- BaHf15O31 (space group P1, #1): PBE0 unit cell volume 566.8 Å³, number of atoms in the cell 47, volume per atom 12.06 Å³
- CeMgTcN3 (space group P21/m): r2SCAN meta-GGA unit cell volume 145.1 Å³, number of formula units Z 2
- gallium arsenide (space group R-3m, #166): DFT-LDA unit cell volume (hexagonal axes) 269.8 Å³, number of atoms in the cell 12, volume per atom 22.49 Å³
- Ca2ScAsO6 (space group R-3, #148): HSE06 hybrid DFT unit cell volume (hexagonal axes, Z = 3) 335.4 Å³, volume per atom 11.18 Å³